DFT results

Q: What does r²SCAN+rVV10 give for C10H14B2Cl4MnN2O4 (P-1)?
A: The average Bader volume of N is 12.6 Å^3, the average Bader volume of H is 3.8 Å^3, the average Bader volume of Mn is 11.3 Å^3, the average Bader volume of B is 2.0 Å^3, the average Bader volume of C is 10.7 Å^3 and the average Bader volume of O is 18.0 Å^3.

Q: What does r²SCAN give for Gd3CuO6 (P-1)?
A: The formation energy is -2.97 eV/atom.

Task: estimate the r²SCAN result for non-crystalline Fe–Al–B (64 at.% Fe, 17 at.% Al and 19 at.% B) (remark: a learned potential made the glass).
Answer: volumetric mass density 6.40 g/cm³

Task: estimate the DSH result for Mg2SnZn2Te5 (Imm2).
Answer: theoretical VBM–CBM gap 1.67 eV